## P-4m2 AlInP2(112) [zincblende (110)] on F-43m AlAs(110)
r2SCAN+rVV10 with HSE06 band edges results
remark: not checked against measurements
valence band step from AlAs to AlInP2: -0.09 eV
conduction band step from AlAs to AlInP2: 0.12 eV

## AgI(110) [F-43m] on AgInTe2(110) [I-42d]
r2SCAN+rVV10 with HSE06 band edges results
remark: not checked against measurements
valence band step from AgInTe2 to AgI: -0.61 eV
conduction band step from AgInTe2 to AgI: 0.87 eV

## Fd-3m Ge(100) on P-4m2 CdZnTe2(001) [zincblende (100)]
r2SCAN+rVV10 with HSE06 band edges results
valence band step from CdZnTe2 to Ge: 1.01 eV
conduction band step from CdZnTe2 to Ge: 0.15 eV

## HgCdO2(11-1) [C2/m] on GaAs(110) [F-43m]
r2SCAN+rVV10 with HSE06 band edges results
valence band step from GaAs to HgCdO2: -1.40 eV
conduction band step from GaAs to HgCdO2: -0.859 eV

## Sc2O2S(0001) [P63/mmc] on MoTe2(0001) [P63/mmc]
r2SCAN+rVV10 with HSE06 band edges results
valence band step from MoTe2 to Sc2O2S: -0.52 eV
conduction band step from MoTe2 to Sc2O2S: 1.51 eV

## F-43m CuI(110) on I-42d CdSnAs2(110)
r2SCAN+rVV10 with dielectric-dependent hybrid r2SCAN band edges results
remark: not checked against measurements
valence band step from CdSnAs2 to CuI: -0.42 eV
conduction band step from CdSnAs2 to CuI: 2.33 eV

## BeSe(110) [F-43m] on RuAl2(111) [Fddd]
r2SCAN+rVV10 with HSE06 band edges results
valence band step from RuAl2 to BeSe: -1.88 eV
conduction band step from RuAl2 to BeSe: 0.86 eV

## Fddd Ag2SO4(111) on I41/amd ZrSiO4(110)
r2SCAN+rVV10 with HSE06 band edges results
valence band step from ZrSiO4 to Ag2SO4: 1.18 eV
conduction band step from ZrSiO4 to Ag2SO4: -2.15 eV

## Zr3GeO8(001) [I-42m] on GaN(10-10) [P63mc]
r2SCAN+rVV10 with HSE06 band edges results
valence band step from GaN to Zr3GeO8: -1.98 eV
conduction band step from GaN to Zr3GeO8: 0.537 eV

## CuGaS2(110) [I-42d] on GaP(110) [F-43m]
r2SCAN+rVV10 with HSE06 band edges results
valence band step from GaP to CuGaS2: -0.18 eV
conduction band step from GaP to CuGaS2: -0.21 eV

## Mg4Ta2O9(0001) [P-3c1] on Bi2GeTe4(0001) [R-3m]
r2SCAN+rVV10 with HSE06 band edges results
valence band step from Bi2GeTe4 to Mg4Ta2O9: -0.73 eV

## P42/mnm SnO2(110) on Fm-3m Mg2Si(110)
r2SCAN+rVV10 with HSE06 band edges results
valence band step from Mg2Si to SnO2: -3.52 eV
conduction band step from Mg2Si to SnO2: -1.20 eV

## BaF2(110) [Fm-3m] on SiO2(100) [P41212]
r2SCAN+rVV10 with HSE06 band edges results
valence band step from SiO2 to BaF2: -0.915 eV
conduction band step from SiO2 to BaF2: 0.365 eV

## SiC(110) [F-43m] on CaO(100) [Fm-3m]
r2SCAN+rVV10 with HSE06 band edges results
valence band step from CaO to SiC: 1.52 eV
conduction band step from CaO to SiC: -1.57 eV

## Ag2SO4(011) [Fddd] on SrCN2(01-12) [R-3m]
r2SCAN+rVV10 with HSE06 band edges results
valence band step from SrCN2 to Ag2SO4: -0.587 eV
conduction band step from SrCN2 to Ag2SO4: -1.83 eV

## BaTiSi3O9(0001) [P-6c2] on ZnSe(111)A [F-43m]
r2SCAN+rVV10 with HSE06 band edges results
valence band step from ZnSe to BaTiSi3O9: -2.31 eV
conduction band step from ZnSe to BaTiSi3O9: 0.414 eV

## RbHoO2(10-14) [R-3m] on Lu2O3(110) [Ia-3]
r2SCAN+rVV10 with HSE06 band edges results
remark: 4f levels left out
valence band step from Lu2O3 to RbHoO2: 0.34 eV
conduction band step from Lu2O3 to RbHoO2: -0.31 eV

## Ga2AsP(112) [P-4m2] [zincblende (110)] on Bi2MoO6(100) [Pca21]
r2SCAN+rVV10 with HSE06 band edges results
valence band step from Bi2MoO6 to Ga2AsP: 2.59 eV
conduction band step from Bi2MoO6 to Ga2AsP: 1.31 eV

## F-43m SiGe(110) on F-43m BeTe(110)
r2SCAN+rVV10 with dielectric-dependent hybrid r2SCAN band edges results
remark: not checked against measurements
valence band step from BeTe to SiGe: 0.92 eV
conduction band step from BeTe to SiGe: -0.79 eV

## Ba2ZnSb2(010) [Ibam] on AlSb(110) [F-43m]
r2SCAN+rVV10 with HSE06 band edges results
valence band step from AlSb to Ba2ZnSb2: 0.168 eV
conduction band step from AlSb to Ba2ZnSb2: -0.771 eV

## Si(110) [Fd-3m] on AlGaN2(100) [Pmc21] [wurtzite (11-20)]
r2SCAN+rVV10 with HSE06 band edges results
valence band step from AlGaN2 to Si: 2.17 eV
conduction band step from AlGaN2 to Si: -1.10 eV

## SiGe(110) [F-43m] on CuBr(110) [F-43m]
r2SCAN+rVV10 with HSE06 band edges results
remark: not checked against measurements
valence band step from CuBr to SiGe: 0.71 eV
conduction band step from CuBr to SiGe: -0.47 eV

## SiO2(100) [P41212] on Li2CN2(101) [I4/mmm]
r2SCAN+rVV10 with HSE06 band edges results
valence band step from Li2CN2 to SiO2: -2.53 eV
conduction band step from Li2CN2 to SiO2: 0.11 eV

## Fm-3m GeTe(100) on P63/mmc Na3As(0001), fit 2
r2SCAN+rVV10 with HSE06 band edges results
valence band step from Na3As to GeTe: 0.626 eV
conduction band step from Na3As to GeTe: 0.191 eV

## CuGaS2(103) [I-42d] on CuAlS2(103) [I-42d], lattice match 4
HSE06 results
remark: not checked against measurements
valence band step from CuAlS2 to CuGaS2: 0.23 eV
conduction band step from CuAlS2 to CuGaS2: -0.71 eV

## Li2Se(110) [Fm-3m] on ScNiSb(110) [F-43m], lattice match 2
r2SCAN+rVV10 with HSE06 band edges results
valence band step from ScNiSb to Li2Se: -2.54 eV
conduction band step from ScNiSb to Li2Se: 0.777 eV

## Ca3WO6(010) [P21/c] on TlBr(110) [Pm-3m]
r2SCAN+rVV10 with HSE06 band edges results
valence band step from TlBr to Ca3WO6: -1.15 eV
conduction band step from TlBr to Ca3WO6: 1.62 eV

## SrAgP(10-10) [P63/mmc] on SiGe(110) [F-43m]
r2SCAN+rVV10 with HSE06 band edges results
valence band step from SiGe to SrAgP: 0.131 eV
conduction band step from SiGe to SrAgP: 0.0653 eV

## CaMg2Bi2(0001) [P-3m1] on WS2(0001) [P63/mmc]
r2SCAN+rVV10 with HSE06 band edges results
valence band step from WS2 to CaMg2Bi2: 1.79 eV
conduction band step from WS2 to CaMg2Bi2: 0.857 eV

## Ga2O3(100) [C2/m] on BeTe(110) [F-43m]
r2SCAN+rVV10 with HSE06 band edges results
valence band step from BeTe to Ga2O3: -3.36 eV
conduction band step from BeTe to Ga2O3: -1.58 eV

## GeO2(100) [P42/mnm] on In2Si2O7(110) [C2/m]
r2SCAN+rVV10 with HSE06 band edges results
valence band step from In2Si2O7 to GeO2: -1.14 eV
conduction band step from In2Si2O7 to GeO2: -2.17 eV

## RbPrSe2(10-14) [R-3m] on CdSe(110) [F-43m]
r2SCAN+rVV10 with HSE06 band edges results
remark: 4f levels left out
valence band step from CdSe to RbPrSe2: -0.02 eV
conduction band step from CdSe to RbPrSe2: 1.10 eV